DFT results

Formula	Space group	Case	Method	Result
MgZnZrO₄	Imma	(001)-oriented surface, Zn termination above 2 O, from the bulk band edges	DFT-HSE06	valence band maximum below the vacuum level 7.00 eV
Ta₅Sb₄	I4/m	-	DFT-r2SCAN	free-carrier plasma energy without interband screening 2.89 eV; smallest principal Drude plasma energy ħω_p 2.77 eV; energy of the lowest plasmon mode 19.38 eV; percentage of solar radiation absorbed by an opaque slab 47 %; visible transmittance T_vis at a film thickness of 10 nm 26 %; hyperbolic bandwidth 0.00 eV
CdAt₂	I4̄2d	-	DFT-PBEsol	elastic-constant Debye temperature TD 81.12 K
MnRuO4	I41md	at 600 K	r2SCAN+U	cubic anharmonic force as a percentage of the harmonic force at classical thermal displacements 20; 100 × τ_4ph⁻¹/τ_total⁻¹ for heat-carrying modes 5; coherence contribution to lattice thermal conductivity in percent 5